* IrFe3Ti4 (P4/mmm, tetragonal): GGA-PBEsol unit cell volume (8 atoms) 103.6 Å³
* Y3La3PSb5 (P1, triclinic): PET-OMat-S (machine-learned potential) unit cell volume 373.3 Å³, number of atoms in the cell 12
* Zr2CSb2 (P-3m1, trigonal): r2SCAN+rVV10 unit cell volume 107.2 Å³, number of atoms in the cell 5
* Hg5SSe3Te (R3m, rhombohedral): PET-MAD-S 1.6 (machine-learned potential) unit cell volume (hexagonal axes) 904.4 Å³, number of formula units Z 3
* Y5As (R-3m): LDA unit cell volume (hexagonal axes) 519.2 Å³, number of atoms in the cell 18, volume per atom 28.85 Å³
* CsNdTe2 (R-3m): SevenNet-l3i5 (machine-learned potential) (remark: not the ground state) unit cell volume (hexagonal axes) 513.6 Å³, number of atoms in the cell 12
* Ga2MoHf3 (P2/m, monoclinic): r²SCAN unit cell volume 108.6 Å³, number of atoms in the cell 6
* ordered Cs0.5Rb0.5S (Imm2, orthorhombic): HSE06 unit cell volume (8 atoms) 326.6 Å³